Computed values

crystal, space group, theory, result
tungsten trisulfide (WS3), No. 191, r2SCAN, cell volume V 331.2 Å³; number of formula units Z 3
K6TaNb5O18, No. 25, r2SCAN, cell volume V 387.9 Å³; number of atoms in the cell 30
TiTa2Mo, No. 216, r2SCAN+rVV10, cell volume V (Z = 4) 269.0 Å³; volume per atom 16.81 Å³
Ba2InAl7, No. 115, r2SCAN, cell volume V 244.1 Å³; number of atoms in the cell 10
Cs2TlVF6, No. 225, r2SCAN, cell volume V 784.8 Å³; number of atoms in the cell 40
Cu3Au-type MnPd3, -, WC, cell volume V 57.81 Å³; number of atoms in the cell 4; volume per atom 14.45 Å³
Co6GaAl5, No. 65, SevenNet-0 (machine-learned potential), cell volume V 280.5 Å³; number of atoms in the cell 24; volume per atom 11.69 Å³
AuHg2GaS4, No. 121, MS1, cell volume V 378.3 Å³; number of atoms in the cell 16; volume per atom 23.64 Å³
K3AgH4, No. 44, r2SCAN, cell volume V (16 atoms) 311.3 Å³
Cs2TaOBr5, No. 107, HSE06, cell volume V 653.8 Å³; number of atoms in the cell 18; volume per atom 36.32 Å³
MnPdNiGa, No. 119, PBEsol, cell volume V 103.1 Å³; number of formula units Z 2; volume per atom 12.89 Å³
zincblende SnGe, -, r2SCAN+rVV10, cell volume V 228.1 Å³; number of formula units Z 4
NaCr3V2Se8, C2/m, r2SCAN, cell volume V (28 atoms) 591.4 Å³
Sn7Si2C3, No. 156, r2SCAN, cell volume V 260.2 Å³; number of formula units Z 1
yttrium tantalate (YTaO4), No. 13, LDA, cell volume V (12 atoms) 139.8 Å³
cubic germanium monosulfide, No. 225, rev-vdW-DF2, cell volume V 158.2 Å³; number of atoms in the cell 8